Calculated properties

[r²SCAN] Cd5S4Se (I4/m, no. 87): strong-absorption edge at α = 10 × 10⁴ cm⁻¹ = 2.764 eV, spectral reflectance at 589 nm = 28.00 %, refractive index at a wavelength of 589 nm = 3.247, extinction coefficient κ (λ = 589 nm) = 0.027, refractive index at a wavelength of 193 nm = 1.561, extinction coefficient κ (λ = 193 nm) = 1.853
[MS0] 2H delafossite AgAlO2, (11-20) in-plane biaxial strain of -1.2%: strong-absorption edge at α = 10 × 10⁴ cm⁻¹ = 2.926 eV, spectral reflectance at 589 nm = 19.96 %, refractive index at a wavelength of 589 nm = 2.615, extinction coefficient κ (λ = 589 nm) = 0.000, refractive index at a wavelength of 193 nm = 0.825, extinction coefficient κ (λ = 193 nm) = 1.198
[SCAN0] SrPbMgH6 (P3m1, no. 156), +2.4% [0001]/[1-100] shear strain: strong-absorption edge at α = 10 × 10⁴ cm⁻¹ = 4.438 eV, spectral reflectance at 589 nm = 17.20 %, refractive index at a wavelength of 589 nm = 2.418, extinction coefficient κ (λ = 589 nm) = 0.000, refractive index at a wavelength of 193 nm = 1.995, extinction coefficient κ (λ = 193 nm) = 2.132
[mBJ] CsSr2SbO5 (Immm, no. 71): strong-absorption edge at α = 10 × 10⁴ cm⁻¹ = 5.100 eV, spectral reflectance at 589 nm = 8.403 %, refractive index at a wavelength of 589 nm = 1.816, extinction coefficient κ (λ = 589 nm) = 0.000, refractive index at a wavelength of 193 nm = 1.986, extinction coefficient κ (λ = 193 nm) = 0.156